SiGe (R3) was studied in Tersoff (force field), where its unit cell volume (hexagonal axes) equals 470.1 Å³ and its number of atoms in the cell equals 24. Within DFT-r2SCAN, PdAu6Al (I4/mmm) is found to have a unit cell volume of 268.2 Å³ and a number of atoms in the cell of 16. Within DFT-PBE, EuPtSi (P213) is found to have a conventional cell volume (12 atoms) of 267.0 Å³ and a volume per atom of 22.25 Å³. Within MACE-MPA-0 (machine-learned potential), trigonal BAlPSb (P3m1) is found to have a conventional cell volume (Z = 1) of 80.77 Å³. Within r2SCAN+D3(BJ)-ATM, tetragonal Sr$_{2}$Au$_{2}$MgO$_{2}$Se$_{2}$ (I4/mmm) is found to have a cell volume (Z = 2) of 326.1 Å³. Within DFT-r2SCAN, rhombohedral OsTc$_{7}$N$_{4}$ (R3m) is found to have a unit-cell volume (hexagonal axes, Z = 3) of 399.6 Å³. rhombohedral TiMo$_{4}$ (R$\bar{3}$m) was studied in EAM (force field), where its cell volume (hexagonal axes, 15 atoms) equals 239.7 Å³. trigonal SiC (P3m1) was studied in DFT-PBEsol, where its unit cell volume (10 atoms) equals 103.5 Å³.